Simulation summary

Sb2Se3 (R-3c) by r2SCAN+rVV10 => electron density of states mass 0.90 m_e, effective density of conduction states at 300 K 2.1e+19 per cm³, distance to the next conduction band 0.42 eV, hole mass 0.15 m_e, hole density of states mass 0.25 m_e, effective density of valence states at 300 K 3.2e+18 per cm³
Rb2MnTeO6 (P-31c) by r2SCAN+U => electron density of states mass 11 m_e, effective density of conduction states at 300 K 8.9e+20 per cm³, distance to the next conduction band of its spin 0.00 eV, hole mass 11 m_e, hole density of states mass 11 m_e, effective density of valence states at 300 K 8.7e+20 per cm³
KTlGeSeS2 (P-1) by r2SCAN+rVV10 => electron density of states mass 1.7 m_e, effective density of conduction states at 300 K 5.8e+19 per cm³, distance to the next conduction band 0.65 eV, hole mass 1.2 m_e, hole density of states mass 1.5 m_e, effective density of valence states at 300 K 4.7e+19 per cm³
C2H8N2O3 (Pna2_1) by r2SCAN+rVV10 => electron density of states mass 17 m_e, effective density of conduction states at 300 K 1.8e+21 per cm³, distance to the next conduction band 0.00 eV, hole mass 49 m_e, hole density of states mass 18 m_e, effective density of valence states at 300 K 1.9e+21 per cm³
Na2CeScSe4 (P2/m) by r2SCAN+rVV10 => electron density of states mass 0.81 m_e, effective density of conduction states at 300 K 1.8e+19 per cm³, distance to the next conduction band of its spin 0.10 eV, distance to the conduction bottom of the other spin 0.06 eV, hole mass 41 m_e, hole density of states mass 14 m_e
Mn2InPaO6 (R3) by r2SCAN+U => electron density of states mass 32 m_e, effective density of conduction states at 300 K 4.6e+21 per cm³, distance to the next conduction band of its spin 0.24 eV, distance to the conduction bottom of the other spin 0.01 eV, hole mass 4.9 m_e, hole density of states mass 6.0 m_e
C16H15NO5S (P-1) by r2SCAN+rVV10 => electron density of states mass 14 m_e, effective density of conduction states at 300 K 1.3e+21 per cm³, distance to the next conduction band 0.03 eV, hole mass 11 m_e, hole density of states mass 9.3 m_e, effective density of valence states at 300 K 7.1e+20 per cm³
Na6BiF12 (P-1) by r2SCAN => electron density of states mass 17 m_e, effective density of conduction states at 300 K 1.8e+21 per cm³, distance to the next conduction band of its spin 0.36 eV, distance to the conduction bottom of the other spin 0.39 eV, hole density of states mass 22 m_e, effective density of valence states at 300 K 2.6e+21 per cm³
Mg6ZrO8 (Fm-3m) by r2SCAN => electron density of states mass 0.39 m_e, effective density of conduction states at 300 K 6e+18 per cm³, distance to the next conduction band 0.25 eV, hole mass 2.6 m_e, hole density of states mass 16 m_e, effective density of valence states at 300 K 1.6e+21 per cm³
MgS2 (Pa-3) by r2SCAN => electron density of states mass 3.8 m_e, effective density of conduction states at 300 K 1.9e+20 per cm³, distance to the next conduction band 0.15 eV, hole mass 1.1 m_e, hole density of states mass 4.2 m_e, effective density of valence states at 300 K 2.2e+20 per cm³
Li2SnBr6 (R-3) by r2SCAN+rVV10 => electron density of states mass 2.7 m_e, effective density of conduction states at 300 K 1.1e+20 per cm³, distance to the next conduction band 3.26 eV, hole mass 2.2 m_e, hole density of states mass 4.5 m_e, effective density of valence states at 300 K 2.4e+20 per cm³
Dy2O3 (Ia-3) by r2SCAN => electron density of states mass 0.50 m_e, effective density of conduction states at 300 K 8.8e+18 per cm³, distance to the next conduction band 0.65 eV, hole mass 4.5 m_e, hole density of states mass 13 m_e, effective density of valence states at 300 K 1.1e+21 per cm³